Sr2Ca6RhAg in Fm-3m was studied in r²SCAN, where its CIELAB lightness L* equals 81, its a* (CIELAB colour) equals -3, its CIELAB b* (+ yellow, − blue) equals 8 and its C* equals 8.
Within r²SCAN, InPd7Ge2 in I4/mmm, tetragonal is found to have a CIELAB lightness L* of 81, an a* (CIELAB colour) of 1, a CIELAB b* (+ yellow, − blue) of 6 and a C* of 6.
Within r²SCAN, Ba6MgAg5 in Cmmm is found to have a CIELAB lightness L* of 66, an a* (CIELAB colour) of -5, a CIELAB b* (+ yellow, − blue) of -19 and a C* of 19.
Within r²SCAN, Er2MgGe2 in P4/mbm is found to have a CIELAB lightness L* of 75, an a* (CIELAB colour) of -2, a CIELAB b* (+ yellow, − blue) of 1 and a C* of 2.
Within r²SCAN, IrMgGe in Pnma, orthorhombic is found to have a CIELAB lightness L* of 75, an a* (CIELAB colour) of 1, a CIELAB b* (+ yellow, − blue) of 9 and a C* of 9.
Within r²SCAN, MgZrAu2Ga2 in P-6m2 is found to have a CIELAB lightness L* of 73, an a* (CIELAB colour) of 6, a CIELAB b* (+ yellow, − blue) of -3 and a C* of 6.
Ca2IrSb2 in C2/m was studied in r²SCAN+rVV10, where its CIELAB lightness L* equals 69, its a* (CIELAB colour) equals -2, its CIELAB b* (+ yellow, − blue) equals -2 and its C* equals 3.
Al11PdLa in C2/m, monoclinic was studied in r²SCAN, where its CIELAB lightness L* equals 90, its a* (CIELAB colour) equals 0.00, its CIELAB b* (+ yellow, − blue) equals 2 and its C* equals 2.